Computed values

## orthorhombic La2SeS [Pmmn, orthorhombic]
r2SCAN+rVV10 results
centre of gravity of the occupied S 3p states with respect to the Fermi energy: -4.68 eV

## Y3GeS2 [P3112]
r2SCAN results
ratio of the second-largest to the largest principal plasma energy: 1
α_sol (flat surface): 60 %
daylight transmittance at a film thickness of 10 nm: 51 %
quasi-static Q_LSPR (−ε_1/ε_2) at 633 nm: 0.00
reflectance R at λ = 633 nm: 29 %
reflectance contrast between polarisations at 633 nm: 2 points

## spinel CuAl5S8
r2SCAN results
mean on-site interatomic force constant (IFC) for Cu: 79 N/m
mean on-site interatomic force constant (IFC) for Al: 154 N/m
mean on-site interatomic force constant (IFC) for S: 164 N/m

## orthorhombic SrCdCu4O6 [Pmm2, orthorhombic], under biaxial strain of +1.2% in the (001) plane
WC results
electronic DOS in a window of about ±0.4 eV centered on the Fermi energy: 0.306 states/eV per atom